Sc4Mo4B3C3 [No. 2] was studied in HSE, where its cell volume (Z = 1) equals 187.6 Å³.